With r2SCAN, we obtain for RaTi(BO3)2 (space group R-3m) a cell volume V (hexagonal axes, 30 atoms) of 370.5 Å³.
With r2SCAN, we obtain for NaLi11Cu6Sn5Ge (space group P3m1) a unit cell volume of 367.7 Å³ and a number of formula units Z of 1.
Calculations on FeNi₃ (space group No. 47) with PBEsol yield a unit cell volume of 42.31 Å³ and a number of atoms in the cell of 4.
With r2SCAN, we obtain for HfInGa₂ (space group No. 139) a cell volume of 298.7 Å³, a number of atoms in the cell of 16 and a volume per atom of 18.67 Å³.
Calculations on MnPdO₄ (space group No. 2) with rVV10 yield a volume of the unit cell of 67.27 Å³ and a number of formula units Z of 1.
Calculations on Au2ZnO4 (space group I41/amd) with PBEsol yield a volume of the unit cell (28 atoms) of 395.5 Å³ and a volume per atom of 14.12 Å³.
With HSE06, we obtain for Rb₄CdSbCl₃ (space group No. 31) a unit-cell volume (18 atoms) of 690.1 Å³.
Calculations on Y₃C₂ (space group No. 166) with PBEsol yield a volume of the conventional unit cell (hexagonal axes) of 309.4 Å³, a number of atoms in the cell of 15 and a volume per atom of 20.63 Å³.
With MACE-MPA-0 (machine-learned potential), we obtain for Mn₃B (space group No. 62) a unit cell volume (Z = 4) of 153.5 Å³.
Calculations on W₅Mo₂ (space group No. 69) with MACE-MPA-0 (machine-learned potential) yield a cell volume V (Z = 4) of 445.6 Å³.
With PBEsol, we obtain for CuSnBiTe3 (space group P21/m) a unit cell volume (12 atoms) of 353.1 Å³ and a volume per atom of 29.42 Å³.
Calculations on Co₄NiCu₃ (space group No. 166) with EAM (force field) yield a conventional cell volume (hexagonal axes, 24 atoms) of 271.9 Å³.